DFT results

Ba2HfO6Sn (No. 225) / PBE / calculated least direct gap 3.73 eV
BaGe2Pt2 (No. 129) / r2SCAN+rVV10 / energy of formation -0.81 eV/atom
Se2Ti (No. 141) / TPSS (remark: doubtful) / density of states within about 0.2 eV of the Fermi level 0.313 states/eV per atom
Cs2NiO3 (No. 15) / r²SCAN / calculated least direct gap 0.96 eV
AgBiK2 (No. 194) / r2SCAN+rVV10 / net moment 0.00 μB/atom
thortveitite-type As2Mg2O7, -1% [100] uniaxial strain / HSE06@PBE / calculated band gap 4.94 eV
AgCu2Ir (No. 123) / PBE (remark: doubtful: it includes the strain energy of another functional's geometry) / energy of formation 0.19 eV/atom
delta-H2Y / r²SCAN / highest vibration at Γ, without the longitudinal shift 1131 cm⁻¹ / lowest optical vibration 924 cm⁻¹ / frequency of H in step with its own copies 1028 cm⁻¹
Sr2AgPBr2 (P63/mmc) / r²SCAN / calculated least direct gap 1.23 eV
NSe2Ta2 (No. 164) / optB86b-vdW / density 10.28 g/cm³ / energy above competing phases 94 meV/atom / states at Fermi level 0.36 per eV per atom
AsGeK (No. 160) / r²SCAN / net moment 0.00 μB/atom
GeNbS8SiY (No. 119), -2% (001) biaxial strain / HSE06@PBE / calculated smallest direct gap 1.953 eV